DFT results

| Crystal | Space group | Functional | Sommerfeld coefficient γ in r2SCAN [mJ/(mol K²)] |
|---|---|---|---|
| Mo2Tc | P-3m1, no. 164 | r2SCAN with the coupling to phonons | 19.54 |
| ScMgTiB6 | P6/mmm, no. 191 | r2SCAN with the coupling to phonons | 6.00 |
| CaHgIn2 | I4/mmm | r2SCAN with the coupling to phonons | 6.50 |